Simulation summary

[HSE] Ru₂As₂TeSe (space group P1̄): volume = 18.5 Å^3/atom
[r²SCAN] IrDyGe (space group Pnma): ρ = 12.76 g/cm³, energy above the convex hull of competing phases = -34 meV atom⁻¹, density of states at the Fermi level = 0.32 per eV per atom
[r2SCAN, from the optical spectrum] Cu4MnTe4 (space group C2/m), wavelength: 633, thickness: 10: free-carrier plasma frequency ω_p = 3.28 eV
[r2SCAN+U shifted to the HSE06 gap] Ac2NbVO6 (space group R-3): refractive index extrapolated to infinite wavelength = 2.44, high-frequency relative permittivity = 5.93, refractive index n (λ = 589 nm) = 2.67, birefringence in the long-wavelength limit = 0.010, Δn(589 nm) = 0.153, E_onset (direct absorption, α = 1/μm) = 1.90 eV